[HSE06+D3(BJ)] HfZrTiS6 [R3]: conventional cell volume (hexagonal axes) = 545.0 Å³, number of formula units Z = 3
[GGA-PBE] YZr4Ni5Sn5 [R3m]: unit cell volume (hexagonal axes, 45 atoms) = 893.3 Å³, volume per atom = 19.85 Å³
[rVV10] Zn4TeS3 [Pm]: cell volume = 185.0 Å³, number of atoms in the cell = 8, volume per atom = 23.13 Å³
[r²SCAN] Heusler InNi₂Mg: unit cell volume (16 atoms) = 229.0 Å³
[r²SCAN] RhCa₄Ge [C2/c, No. 15]: volume of the conventional unit cell (24 atoms) = 678.2 Å³
[r2SCAN+rVV10] BiMg₂RbTe [I4mm, No. 107]: volume of the unit cell (Z = 2) = 338.2 Å³
[AM05] sc arsenic: volume of the conventional unit cell = 19.44 Å³, number of atoms in the cell = 1
[SCAN+rVV10] YNi4In [F-43m]: unit cell volume = 334.8 Å³, number of formula units Z = 4
[GGA-PBEsol] BeLi₂Si [P6₃/mmc, No. 194]: volume of the conventional unit cell = 108.8 Å³, number of formula units Z = 2, volume per atom = 13.60 Å³
[GGA-PBE] Zn₃CdTe₄ [P3m1, No. 156]: unit-cell volume = 247.3 Å³, number of formula units Z = 1
[PW91] SnKPBr₂ [P6̄m2, No. 187]: cell volume (Z = 1) = 173.4 Å³
[GGA-PBE] AlV₂B₆ [C2/m, No. 12]: unit-cell volume (Z = 2) = 144.5 Å³